Simulation summary

Compound; Space group; Case; Theory; Remark; Computed band gap [eV]
Pb2ZnTeO6; C2/m; -; r²SCAN; -; 2.03
Ba4TiAs4; P42/nmc; -; r2SCAN+rVV10; -; 0.91
La2B4O9; P-1; -; HSE06; -; 6.89
BaCaMg4As4; Cmme; -; HSEsol; -; 0.97
HfZr3Co4Pt4In4; P-43m; spins tetrahedral; LDA; -; 0.00
ordered Mg0.5Cd0.5Se; P-4m2; -; r2SCAN+D3(BJ)-ATM; -; 2.09
chlorine azide; Cmc21; under 4 GPa pressure; GW (G0W0 from PBE); -; 4.90
GeSc2S4; Cmme; -; HSEsol; doubtful: the cell's symmetry or starting geometry may have kept it from a lower structure; 0.84
La2SSeH2; P-3m1; -; vdW-DF3-opt2; -; 2.05
CaLuAgTe3; Pnma; -; an optimally tuned hybrid with spin-orbit coupling; -; 1.49
LaPdCuZn; R3m; -; HISS; -; 0.00
β-tin tetraborate; -; -; HSE06; -; 4.77